At the r2SCAN meta-GGA level, TiTcRhSn (F-43m) shows a perceptual lightness L* of 81, a CIELAB red-green coordinate a* of -1, a colour coordinate b* of 1 and a C* (CIELAB color) of 1.
According to r2SCAN meta-GGA, Pd5Ag4Zn (P4/mmm) has a perceptual lightness L* of 79, a CIELAB red-green coordinate a* of 0.00, a colour coordinate b* of 4 and a C* (CIELAB color) of 4.
According to r2SCAN meta-GGA, ScNbAs (Pnma) has a perceptual lightness L* of 76, a CIELAB red-green coordinate a* of 1, a colour coordinate b* of 5 and a C* (CIELAB color) of 5.
According to r2SCAN meta-GGA, Pd3Pt4In2 (C2/m) has a perceptual lightness L* of 84, a CIELAB red-green coordinate a* of 0.00, a colour coordinate b* of 5 and a C* (CIELAB color) of 5.
At the r2SCAN meta-GGA level, Y2Au4Al3 (Cmce) shows a perceptual lightness L* of 82, a CIELAB red-green coordinate a* of 1, a colour coordinate b* of 11 and a C* (CIELAB color) of 11.
At the r2SCAN meta-GGA level, NdRuSi3 (I4mm) shows a perceptual lightness L* of 79, a CIELAB red-green coordinate a* of 0.00, a colour coordinate b* of 0.00 and a C* (CIELAB color) of 0.00.
At the r2SCAN meta-GGA level, Y3HfP4 (Cmmm) shows a perceptual lightness L* of 66, a CIELAB red-green coordinate a* of -3, a colour coordinate b* of -3 and a C* (CIELAB color) of 4.
At the r2SCAN meta-GGA level, La2PtAg (P4/mmm) shows a perceptual lightness L* of 77, a CIELAB red-green coordinate a* of -7, a colour coordinate b* of 6 and a C* (CIELAB color) of 9.
According to r2SCAN meta-GGA, AgIn2Sn (P4/mmm) has a perceptual lightness L* of 95, a CIELAB red-green coordinate a* of 1, a colour coordinate b* of 1 and a C* (CIELAB color) of 1.
At the r2SCAN meta-GGA level, LaAuAl5 (P4/mmm) shows a perceptual lightness L* of 80, a CIELAB red-green coordinate a* of 0.00, a colour coordinate b* of -3 and a C* (CIELAB color) of 3.
At the r2SCAN meta-GGA level, SrInSn (P-6m2) shows a perceptual lightness L* of 74, a CIELAB red-green coordinate a* of -4, a colour coordinate b* of 5 and a C* (CIELAB color) of 7.
According to r2SCAN meta-GGA, Sc2Zr (Cmcm) has a perceptual lightness L* of 80, a CIELAB red-green coordinate a* of 2, a colour coordinate b* of -1 and a C* (CIELAB color) of 2.
According to r2SCAN meta-GGA, Mg2CrTiN4 (P2/m) has a perceptual lightness L* of 61, a CIELAB red-green coordinate a* of -2, a colour coordinate b* of -8 and a C* (CIELAB color) of 8.
At the r2SCAN meta-GGA level, Ca2Pt3CuGe4 (P-4m2) shows a perceptual lightness L* of 82, a CIELAB red-green coordinate a* of 0.00, a colour coordinate b* of 14 and a C* (CIELAB color) of 14.
According to r2SCAN meta-GGA, TiTa3Mn2 (P4/mmm) has a perceptual lightness L* of 80, a CIELAB red-green coordinate a* of 0.00, a colour coordinate b* of 2 and a C* (CIELAB color) of 2.
According to r2SCAN meta-GGA, Y4MgS5 (I4/m) has a perceptual lightness L* of 82, a CIELAB red-green coordinate a* of -3, a colour coordinate b* of 34 and a C* (CIELAB color) of 34.